YOs2Al2B (P4/mmm) / PBEsol / bulk elastic modulus 172 GPa
Al19CrO30 (P1, no. 1) / r2SCAN+U / bulk elastic modulus 255 GPa
Zr9O10 (C2, no. 5) / r2SCAN / bulk elastic modulus 211 GPa
Co2P (I4/mmm, no. 139) / PBEsol / bulk elastic modulus 248 GPa